First-principles data

Q: What does PET-MAD-S 1.6+D3(BJ) (machine-learned potential) give for In2Ga3As5 (I-4m2)?
A: The volume of the conventional unit cell (20 atoms) is 492.2 Å³.

Q: What does MACE-MPA-0 (machine-learned potential) give for Cs2ClBr (P4/mmm)?
A: The volume of the conventional unit cell is 158.6 Å³ and the number of formula units Z is 1.